{"compound": "Ba8As5F", "space_group": "I-4", "system": "electrons", "method": "r2SCAN with spin–orbit coupling", "highest power factor over relaxation time (with a coefficient of at least 100 microvolt per K, 600 K) [×10¹⁰ W/(m K² s)]": 9.5}
{"compound": "Ag2CuSbSe4", "space_group": "I-42m", "system": "holes", "method": "r2SCAN with spin–orbit coupling", "remark": "The undoped crystal's own electrons and holes change the coefficient by 10 μV/K or more up to 10²⁰ per cm³ at 300 K, up to 10²¹ at 600 K and up to 10²¹ at 900 K, and the second set's often at heavier doping and lower temperature too. Those values hang on the overlap, and on giving electrons and holes the same relaxation time. r2SCAN can close a real gap", "highest power factor over relaxation time (300 K) [×10¹⁰ W/(m K² s)]": 7.6, "highest power factor over relaxation time (600 K) [×10¹⁰ W/(m K² s)]": 20, "highest power factor over relaxation time (900 K) [×10¹⁰ W/(m K² s)]": 24}
{"compound": "Ba3WO6", "space_group": "#12", "system": "mobile holes (h⁺)", "method": "HSE06 with spin–orbit coupling", "highest power factor over relaxation time (with a coefficient of at least 100 microvolt per K, 300 K) [×10¹⁰ W/(m K² s)]": 5.7}
{"compound": "MgZn3S4", "space_group": "#6", "system": "electrons as charge carriers", "method": "HSE06 with spin–orbit coupling", "highest power factor over relaxation time (300 K) [×10¹⁰ W/(m K² s)]": 1.9, "highest power factor over relaxation time (600 K) [×10¹⁰ W/(m K² s)]": 5.2, "highest power factor over relaxation time (900 K) [×10¹⁰ W/(m K² s)]": 9.3}